DFT results

compound & symmetry & functional & refractive index at long wavelengths & electronic permittivity & refractive index at 589 nm & birefringence at long wavelengths & birefringence at 589 nm & Abbe number \\
\hline
Nd$_{4}$Cu$_{2}$O$_{7}$ & C2/m & r²SCAN shifted to the HSE06 gap & 2.13 & 4.56 & 2.20 & 0.078 & 0.098 & 21 \\
K2CeCoO4 & I-4 & r²SCAN+U shifted to the HSE06 gap & 1.89 & 3.57 & 1.98 & 0.040 & 0.040 & 9.5 \\